- Hf$_2$GePtS$_8$ [C2/m, monoclinic]: HSE06 unit-cell volume (24 atoms) 517.3 Å³
- SiB$_4$O$_8$ [Pba2, orthorhombic]: r2SCAN cell volume (26 atoms) 210.1 Å³, volume per atom 8.080 Å³
- TiTa2Mo6 [P-31m]: PBEsol unit cell volume 142.2 Å³, number of atoms in the cell 9
- Mg2AuCu [Fm-3m]: MACE-MPA-0 (machine-learned potential) cell volume 268.7 Å³, number of atoms in the cell 16
- NiSnF$_8$ [Imm2, orthorhombic]: r2SCAN+rVV10 unit cell volume 237.2 Å³, number of formula units Z 2
- In$_6$PNAs$_4$ [Pmm2, orthorhombic]: GFN1-xTB (tight binding) unit-cell volume 303.5 Å³, number of atoms in the cell 12, volume per atom 25.29 Å³
- LuAgSeTe [R-3m, rhombohedral]: PET-OMat-S (machine-learned potential) conventional cell volume (hexagonal axes) 638.7 Å³, number of atoms in the cell 24
- Ba$_2$BiTaO$_6$ [P4/mmm, tetragonal]: PBE volume of the unit cell 162.3 Å³, number of formula units Z 1
- KBa$_2$Fe$_6$As$_6$ [C2/m, monoclinic]: PBE volume of the conventional unit cell 609.6 Å³, number of atoms in the cell 30, volume per atom 20.32 Å³
- Sc$_2$Ni$_2$Sn [Cmmm, orthorhombic]: PET-OMat-S (machine-learned potential) cell volume 175.2 Å³, number of atoms in the cell 10
- SrAgSi$_3$ [I4mm, tetragonal]: PBEsol+D3(BJ) volume of the conventional unit cell 185.0 Å³, number of atoms in the cell 10
- In$_2$Ga$_3$P$_5$ [Imm2, orthorhombic]: MACE-MPA-0 (machine-learned potential) cell volume 463.2 Å³, number of formula units Z 2, volume per atom 23.16 Å³
- MgAg$_2$In [Fm-3m, cubic]: r2SCAN volume of the unit cell 299.8 Å³, number of formula units Z 4
- Sc$_2$LuAlO$_6$ [P-6m2, hexagonal]: SCAN conventional cell volume 119.3 Å³, number of atoms in the cell 10
- ordered Hf$_{0.125}$Ti$_{0.875}$ [Im-3m, cubic]: r2SCAN cell volume 293.0 Å³, number of atoms in the cell 16
- ordered YTa$_{0.5}$Nb$_{0.5}$O$_4$ [P-1, triclinic]: MACE-MPA-0 (machine-learned potential) volume of the unit cell 162.6 Å³, number of atoms in the cell 12, volume per atom 13.55 Å³
- Ti3Ni2Zn3 [P-62m]: MACE-MPA-0 (machine-learned potential) unit cell volume 116.9 Å³, number of atoms in the cell 8, volume per atom 14.61 Å³
- Ni$_2$PtAuBi$_6$ [Pm, monoclinic]: MACE-MPA-0 (machine-learned potential) unit cell volume 248.1 Å³, number of atoms in the cell 10, volume per atom 24.81 Å³
- Ge4Si9C [Cm]: PBEsol volume of the conventional unit cell 529.9 Å³, number of formula units Z 2
- SrSbAsO$_6$ [P-31m, trigonal]: PBEsol volume of the conventional unit cell 244.7 Å³, number of formula units Z 2, volume per atom 13.59 Å³
- Ta$_2$GaN [P6$_3$/mmc, hexagonal]: r2SCAN volume of the conventional unit cell (Z = 2) 109.0 Å³, volume per atom 13.62 Å³
- Na2Ga2TeSe3 [C2]: r2SCAN+rVV10 unit cell volume 437.6 Å³, number of formula units Z 2, volume per atom 27.35 Å³
- LaTeCl [P4/nmm, tetragonal]: HSE06 unit cell volume 170.9 Å³, number of formula units Z 2
- KNa$_2$P [Fm-3m, cubic]: HSE06 volume of the conventional unit cell (Z = 4) 372.0 Å³
- Rb$_2$AsOF$_5$ [I4mm, tetragonal]: HSE06 cell volume V 326.8 Å³, number of formula units Z 2, volume per atom 18.16 Å³
- K3Li3P2 [R-3m]: r2SCAN unit-cell volume (hexagonal axes) 639.0 Å³, number of atoms in the cell 24
- LaTa2Ir2 [Fmmm]: HSE06 unit cell volume 421.9 Å³, number of atoms in the cell 20
- Ni$_3$Tl$_2$S$_2$ [R-3m, rhombohedral]: PBE unit cell volume (hexagonal axes) 375.7 Å³, number of formula units Z 3, volume per atom 17.89 Å³
- YAlN$_2$ [P3m1, trigonal]: MACE-MPA-0 (machine-learned potential) unit cell volume (Z = 2) 115.1 Å³
- rhombohedral As1 Br1 Zn2 [R3m]: PBE+D3(BJ) unit cell volume (hexagonal axes) 299.2 Å³, number of formula units Z 3
- vacancy-ordered double perovskite Cs$_2$SnBr$_6$: PET-OMat-S (machine-learned potential) unit cell volume 1434 Å³, number of formula units Z 4
- NiSi$_2$ [Fm-3m, cubic]: GFN1-xTB (tight binding) unit-cell volume 179.6 Å³, number of formula units Z 4, volume per atom 14.97 Å³